Calculated properties

Sc₂InAl₂N₅ in C2/c, No. 15
functional: PET-OMat-S (machine-learned potential)
cell volume V: 427.0 Å³
number of formula units Z: 4
volume per atom: 10.68 Å³

marcasite-type ruthenium diarsenide
functional: LAK
cell volume V: 105.3 Å³
number of atoms in the cell: 6
volume per atom: 17.55 Å³

BaCrO₃Cl₂ in P1, No. 1
functional: r2SCAN+rVV10
cell volume V (7 atoms): 146.4 Å³

CuAgCdGeSe₂Te₂ in P1, No. 1
functional: PET-MAD-S 1.6 (machine-learned potential)
cell volume V: 219.5 Å³
number of atoms in the cell: 8

DyRh₂PtB in P4/mmm, No. 123
functional: r2SCAN
cell volume V (5 atoms): 74.80 Å³

Ag₃CuAu₂In₂ in Pmm2, No. 25
functional: PBEsol
remark: doubtful
cell volume V: 140.5 Å³
number of formula units Z: 1

W3SnSe4Te4 in Pmm2
functional: r2SCAN+rVV10
cell volume V (12 atoms): 302.5 Å³

scheelite LuCrO₄
functional: r2SCAN+U
cell volume V: 269.8 Å³
number of atoms in the cell: 24
volume per atom: 11.24 Å³

MgSn₃Sb₄ in Pm3̄m, No. 221
functional: r2SCAN
cell volume V: 226.2 Å³
number of atoms in the cell: 8
volume per atom: 28.27 Å³

CuAgSc₂S₃Te in Cm, No. 8
functional: HSE06
cell volume V (16 atoms): 395.8 Å³

Y2NiPtSb2 in P-4m2
functional: RPBE
cell volume V (Z = 1): 139.6 Å³

Hg3Zn4Te7 in Cm
functional: Stillinger-Weber (force field)
cell volume V (Z = 2): 855.3 Å³

Ge₄Sn₃C in Pm, No. 6
functional: MACE-MPA-0 (machine-learned potential)
cell volume V (8 atoms): 192.4 Å³
volume per atom: 24.05 Å³

Ca4Ni3PtGa2 in Cm
functional: PET-OMat-S (machine-learned potential)
cell volume V: 401.4 Å³
number of atoms in the cell: 20

KCuSe in P6₃/mmc, No. 194
functional: r2SCAN+rVV10
cell volume V (Z = 2): 141.2 Å³

In₄GaP₅ in I4̄m2, No. 119
functional: LDA
cell volume V: 476.3 Å³
number of atoms in the cell: 20

zinc telluride in P6₃/mmc, No. 194
functional: TM
cell volume V: 111.3 Å³
number of formula units Z: 2
volume per atom: 27.82 Å³

cubic barium metaplumbate in Pm3̄m, No. 221
functional: PET-OMat-S (machine-learned potential)
cell volume V: 82.42 Å³
number of atoms in the cell: 5

Li₂SiS₃ in Cc, No. 9
functional: HSE06
cell volume V (24 atoms): 465.8 Å³
volume per atom: 19.41 Å³

rhombohedral germanium telluride
functional: r2SCAN+rVV10
cell volume V (hexagonal axes): 162.8 Å³
number of formula units Z: 3
volume per atom: 27.13 Å³

Ga₂B₃N₄As in R3m, No. 160
functional: PBE+D3(BJ)
cell volume V (hexagonal axes): 283.9 Å³
number of formula units Z: 3

MnRuCoAl in F-43m
functional: PBEsol
cell volume V: 193.0 Å³
number of formula units Z: 4

Na₃CuTe₂ in Ibam, No. 72
functional: r2SCAN
cell volume V (24 atoms): 667.7 Å³

Si2SeS3 in P2221
functional: r2SCANh
cell volume V (12 atoms): 279.7 Å³